Simulation summary

We ran r2SCAN on SrY₄Rh₅ [P4/mmm] and found that its wavelength of the reflectance dip is 440 nm and its reflectivity at the dip wavelength is 35 %.
When Ti₂MoIr₂CoAl₂ [P4̄m2] is calculated with PBEsol, the density is 10.37 g/cc, the average nearest-neighbor distance ⟨dNN⟩ is 2.603 Å, the length of lattice vector a is 4.263 Å, the c-axis lattice parameter is 6.073 Å and the mean bond length between the Mo site and its 8 nearest neighbours is 2.633 Å.
We ran r2SCAN+U on CrIrO₄ [P2/c] and found that its product of resistivity and electron mean free path along the least favourable axis is 45.6 ×10⁻¹⁶ Ω m² and its current spin polarisation P is 85 %.
When C28H32ClCuN8S4 [I-4] is calculated with r2SCAN+rVV10, the nearest-neighbour Cu–S distance is 2.29 Å.
We ran r2SCAN on Mg₂Sc₂Nb [I4/mmm] and found that its average DOS within approximately ±0.2 eV of the Fermi level is 0.879 states/eV per atom.
When La₃AgSnSe₇ [P6₃] is calculated with r2SCAN+rVV10 and r2SCAN, the single-crystal elastic constant C11 is 93.4 GPa, the single-crystal elastic constant C12 is 31.0 GPa, the single-crystal elastic constant C13 is 42.5 GPa, the single-crystal elastic constant C33 is 81.8 GPa and the single-crystal elastic constant C44 is 29.5 GPa.
We ran r2SCAN on Cs₂SnIClBr₂ [Pm] and found that its theoretical smallest direct gap is 0.605 eV.
When LaYS₃ [Pnma] is calculated with r2SCAN+rVV10 shifted to the HSE06 gap, the refractive index for 589 nm light polarised parallel to the a-axis is 2.61, the refractive index along the b axis at 589 nm is 2.52 and the nc(589 nm) is 2.55.
When CrTi₂SiC₄ [P3m1] is calculated with SCAN, the net spin moment is 0.25 μ_B/atom.
When ZnAu₂F₁₂ [C2/c] is calculated with r2SCAN, the B/G is 1.91, the longitudinal wave velocity is 2.97 km s⁻¹, the shear-wave speed cs is 1.65 km s⁻¹, the Debye velocity is 1.84 km s⁻¹, the Debye temp. is 232 K and the κL,min is 0.63 W/(m K).
When RbPt₂Se₃ [R3̄m] is calculated with HSE06 + SOC, the intrinsic S at T = 900 K (DOS scattering model) is -842 uV/K.
We ran vdW-DF3-opt1 on Xe [P6₃/mmc] (at 3 GPa) (remark: without LO-TO splitting) and found that its highest optical phonon frequency at Γ is 91 cm-1.
When KCaZnF₆ [Imma] is calculated with r2SCAN, the main component Vzz of the EFG tensor at K is 1.33 ×10²¹ V/m², the K quadrupolar asymmetry parameter ηQ is 0.19, the abs(CQ) for K is 1.94 MHz, the highest nuclear quadrupole resonance frequency of potassium is 0.976 MHz, the main component Vzz of the EFG tensor at Ca is -4.69 ×10²¹ V/m² and the Ca quadrupolar asymmetry parameter ηQ is 0.09.
We ran r2SCAN+U on KCaCrF₆ [P3̄1c] and found that its E(VB) − E(VB−1) in the spin channel of the valence-band maximum is 0.00 eV and its depth of the opposite-spin valence-band top below the VBM is 2.32 eV.
We ran r2SCAN on Ag₂BeSiS₄ [I4̄2m] and found that its density is 4.14 g/cc and its atomization energy per atom is 3.86 eV atom⁻¹.
We ran PBEsol on SrCa3Ge2O8 [Pm] (on the lattice of SrCa3Sn2O8) and found that its lowest zone-centre optic mode frequency (negative when imaginary) is -165.2 cm-1.